Computed values

Sr2Cu2SeSF2 (space group P4mm) / DFT (r2SCAN) / calculated direct gap E<sub>g</sub>^dir 1.89 eV
TlSeO<sub>3</sub> (space group P2<sub>1</sub>/c) / hybrid DFT (HSE06) / calculated direct gap E<sub>g</sub>^dir 3.09 eV / calculated band gap including spin-orbit coupling 2.78 eV / calculated direct band gap with SOC 3.09 eV
HeSi (space group Fd-3m) / DFT (r2SCAN) / calculated direct gap E<sub>g</sub>^dir 2.01 eV
Rb<sub>2</sub>RhO<sub>4</sub> (space group C2/m) / hybrid DFT (HSE06) / calculated direct gap E<sub>g</sub>^dir 1.64 eV